Computed values

- CoPd5In9 intermetallic [P31m, trigonal], double counting: fixed, kelvin: 600: PBEsol+DMFT at 600 K with a fixed double counting proportion of states on the magnetic ions at the poorer edge of the DMFT band gap, defined as 0 if the gap is absent or set by a broad band 0.00 %
- La2FeGa6 intermetallic [Fm-3m, cubic], double counting: fixed, bands: r2scan, kelvin: 600: r2SCAN+DMFT at 600 K with a fixed double counting proportion of states on the magnetic ions at the poorer edge of the DMFT band gap, defined as 0 if the gap is absent or set by a broad band 0.00 %
- LiNiN (lithium nickel nitride) [Pmc21, orthorhombic], double counting: fixed, bands: pbesol, kelvin: 600: PBEsol+DMFT at 600 K with a fixed double counting proportion of states on the magnetic ions at the poorer edge of the DMFT band gap, defined as 0 if the gap is absent or set by a broad band 0.00 %
- Sr2Ir3O8 (strontium iridium oxide) [C2/m, monoclinic]: r2SCAN+DMFT at 600 K proportion of states on the magnetic ions at the poorer edge of the DMFT band gap, defined as 0 if the gap is absent or set by a broad band 0.00 %
- Ni5CoS8 [R-3m], double counting: fixed, bands: r2scan, kelvin: 600: r2SCAN+DMFT at 600 K with a fixed double counting proportion of states on the magnetic ions at the poorer edge of the DMFT band gap, defined as 0 if the gap is absent or set by a broad band 0.00 %
- cubic RuSrO3 [Pm-3m, cubic], double counting: following, bands: pbesol, kelvin: 600: PBEsol+DMFT at 600 K with no U on the anions proportion of states on the magnetic ions at the poorer edge of the DMFT band gap, defined as 0 if the gap is absent or set by a broad band 0.00 %
- NbPS [Immm, orthorhombic]: r2SCAN+DMFT at 600 K with a fixed double counting proportion of states on the magnetic ions at the poorer edge of the DMFT band gap, defined as 0 if the gap is absent or set by a broad band 0.00 %
- NiScGa2S5 (nickel scandium gallium sulfide) [P3m1, trigonal], double counting: fixed, bands: pbesol, kelvin: 600: PBEsol+DMFT at 600 K with a fixed double counting proportion of states on the magnetic ions at the poorer edge of the DMFT band gap, defined as 0 if the gap is absent or set by a broad band 0.00 %
- MnRuGa6 [Cmmm], double counting: fixed, kelvin: 600: PBEsol+DMFT at 600 K with a fixed double counting proportion of states on the magnetic ions at the poorer edge of the DMFT band gap, defined as 0 if the gap is absent or set by a broad band 0.00 %
- TiHfTlKTe4 [P2/m, monoclinic], double counting: fixed, bands: r2scan, kelvin: 600: r2SCAN+DMFT at 600 K with a fixed double counting proportion of states on the magnetic ions at the poorer edge of the DMFT band gap, defined as 0 if the gap is absent or set by a broad band 0.00 %
- Ru2O5 (ruthenium oxide) [C2/c, monoclinic], double counting: following, kelvin: 600: r2SCAN+DMFT at 600 K proportion of states on the magnetic ions at the poorer edge of the DMFT band gap, defined as 0 if the gap is absent or set by a broad band 0.00 %
- Sr2RuNbO6 [I4/m], u: 3.0, j: 0.62, double counting: following, bands: pbesol, kelvin: 600: PBEsol+DMFT at 600 K with U = 3 eV and J = 0.62 eV proportion of states on the magnetic ions at the poorer edge of the DMFT band gap, defined as 0 if the gap is absent or set by a broad band 0.00 %
- TiMn2GaC2 (titanium manganese gallium carbide) [P63/mmc, hexagonal], j: 0.55, double counting: fixed, bands: r2scan, kelvin: 600: r2SCAN+DMFT at 600 K with J = 0.55 eV and a fixed double counting proportion of states on the magnetic ions at the poorer edge of the DMFT band gap, defined as 0 if the gap is absent or set by a broad band 0.00 %
- TiNbAs [Pnma]: PBEsol+DMFT at 600 K with a fixed double counting proportion of states on the magnetic ions at the poorer edge of the DMFT band gap, defined as 0 if the gap is absent or set by a broad band 0.00 %
- SmMoFe11 intermetallic [Imm2, orthorhombic]: r2SCAN+DMFT at 600 K with a fixed double counting (remark: 4f levels left out; 4f moments left out) proportion of states on the magnetic ions at the poorer edge of the DMFT band gap, defined as 0 if the gap is absent or set by a broad band 0.00 %, average long-lived magnetic moment of the Fe atoms from DMFT 1.26 Bohr magnetons
- Mo6VMg3Li2N12 [P-31m, trigonal], double counting: fixed, bands: r2scan, kelvin: 600: r2SCAN+DMFT at 600 K with a fixed double counting proportion of states on the magnetic ions at the poorer edge of the DMFT band gap, defined as 0 if the gap is absent or set by a broad band 0.00 %
- Fe7Rh4Ga [P-3m1], double counting: fixed, bands: pbesol, kelvin: 600: PBEsol+DMFT at 600 K with a fixed double counting proportion of states on the magnetic ions at the poorer edge of the DMFT band gap, defined as 0 if the gap is absent or set by a broad band 0.00 %, average long-lived magnetic moment of the Fe atoms from DMFT 2.44 Bohr magnetons
- Mg2ScV3N6 (magnesium scandium vanadium nitride) [C2/m, monoclinic], double counting: fixed, bands: pbesol, kelvin: 600: PBEsol+DMFT at 600 K with a fixed double counting proportion of states on the magnetic ions at the poorer edge of the DMFT band gap, defined as 0 if the gap is absent or set by a broad band 0.00 %
- ZrV3C (zirconium vanadium carbide) [Pnma, orthorhombic]: r2SCAN+DMFT at 600 K with a fixed double counting proportion of states on the magnetic ions at the poorer edge of the DMFT band gap, defined as 0 if the gap is absent or set by a broad band 0.00 %
- Cr6GaGe [Pm-3], double counting: fixed, bands: pbesol, kelvin: 600: PBEsol+DMFT at 600 K with a fixed double counting proportion of states on the magnetic ions at the poorer edge of the DMFT band gap, defined as 0 if the gap is absent or set by a broad band 0.00 %
- CaMgNb2O6 [P42/nmc], double counting: following, bands: pbesol, kelvin: 600: PBEsol+DMFT at 600 K proportion of states on the magnetic ions at the poorer edge of the DMFT band gap, defined as 0 if the gap is absent or set by a broad band 0.00 %
- Fe7Co8Sn [Pm-3m], double counting: fixed, bands: r2scan, kelvin: 600: r2SCAN+DMFT at 600 K with a fixed double counting proportion of states on the magnetic ions at the poorer edge of the DMFT band gap, defined as 0 if the gap is absent or set by a broad band 0.00 %, average long-lived magnetic moment of the Fe atoms from DMFT 2.47 Bohr magnetons
- Nb3AlC2 (niobium aluminum carbide) [P63/mmc, hexagonal]: r2SCAN+DMFT at 600 K with a fixed double counting proportion of states on the magnetic ions at the poorer edge of the DMFT band gap, defined as 0 if the gap is absent or set by a broad band 0.00 %
- Na2CoSn5 [C2], double counting: fixed, bands: pbesol, kelvin: 600: PBEsol+DMFT at 600 K with a fixed double counting proportion of states on the magnetic ions at the poorer edge of the DMFT band gap, defined as 0 if the gap is absent or set by a broad band 0.00 %